Task: estimate the LDA result for AsCd2O7V [Cm].
Answer: unit cell volume 295.5 Å³, number of atoms in the cell 22 and volume per atom 13.43 Å³

Task: estimate the r2SCAN0 result for rock-salt LaP [Fm-3m].
Answer: unit cell volume (Z = 4) 223.8 Å³

Q: What does MACE-MPA-0 (machine-learned potential) give for BrClLiNa [R3m]?
A: The unit cell volume (hexagonal axes) is 265.9 Å³, the number of atoms in the cell is 12 and the volume per atom is 22.16 Å³.

Task: estimate the PBEsol result for Co4Nb4Pb3Sn [P-43m].
Answer: unit cell volume 211.2 Å³ and number of atoms in the cell 12

Task: estimate the PET-MAD-S 1.6 (machine-learned potential) result for BiGe2Sb3Se8 [C222].
Answer: unit cell volume 745.3 Å³, number of formula units Z 2 and volume per atom 26.62 Å³

Q: What does PBE give for CoNiSi4 [R-3m]?
A: The unit cell volume (hexagonal axes, Z = 3) is 233.8 Å³.

Task: estimate the LDA result for ideal β-cristobalite GeO2.
Answer: unit cell volume (Z = 8) 491.7 Å³

Task: estimate the MS2 result for Ga2MgTi [P4/mmm].
Answer: unit cell volume (Z = 1) 64.65 Å³

Q: What does SevenNet-0 (machine-learned potential) give for ZnTe [F-43m]?
A: The unit cell volume (8 atoms) is 236.5 Å³.

Task: estimate the PBEsol result for Mg3ZnSe2Te2 [C2].
Answer: unit cell volume 453.8 Å³, number of formula units Z 2 and volume per atom 28.37 Å³

Task: estimate the HSE06 result for CsH2O2P [Pnma].
Answer: unit cell volume 471.2 Å³ and number of atoms in the cell 24

Q: What does r2SCAN+D4 give for orthorhombic Se2Si?
A: The unit cell volume is 341.3 Å³, the number of atoms in the cell is 12 and the volume per atom is 28.44 Å³.

Task: estimate the r2SCAN result for AuCdIn [R-3m].
Answer: unit cell volume (hexagonal axes) 416.9 Å³ and number of atoms in the cell 18

Task: estimate the PBE result for Al5As6Ga [C2/m].
Answer: unit cell volume 451.4 Å³, number of formula units Z 2 and volume per atom 18.81 Å³

Task: estimate the HSE06+D3 result for In2Sb4Te9 [Cm].
Answer: unit cell volume (30 atoms) 959.4 Å³

Q: What does HSE06 give for AlO4P [P2_1]?
A: The unit cell volume (Z = 2) is 191.4 Å³.

Task: estimate the HSE06 result for S5SnSr4 [R-3m].
Answer: unit cell volume (hexagonal axes) 811.6 Å³, number of formula units Z 3 and volume per atom 27.05 Å³

Task: estimate the vdW-DF-cx result for antifluorite Rb2S.
Answer: unit cell volume 457.9 Å³ and number of atoms in the cell 12

Task: estimate the PET-MAD-S 1.6 (machine-learned potential) result for Cu2GeHgSe2Te2 [C2].
Answer: unit cell volume (Z = 4) 831.2 Å³

Task: estimate the LDA result for BaO6SrTiZr [Pmmm].
Answer: unit cell volume 130.0 Å³, number of formula units Z 1 and volume per atom 13.00 Å³

Q: What does r2SCAN give for B4P4N4Se3 [C2/m]?
A: The unit cell volume (Z = 8) is 2550 Å³.

Task: estimate the HSE06 result for CaNiSi2 [R-3m].
Answer: unit cell volume (hexagonal axes, 12 atoms) 209.5 Å³

Q: What does MACE-MPA-0 (machine-learned potential) give for Sc2ZnSnO6 [P-6m2]?
A: The unit cell volume (10 atoms) is 125.2 Å³.

Task: estimate the r2SCAN+rVV10 result for SSeZn2 [P3m1].
Answer: unit cell volume (4 atoms) 83.52 Å³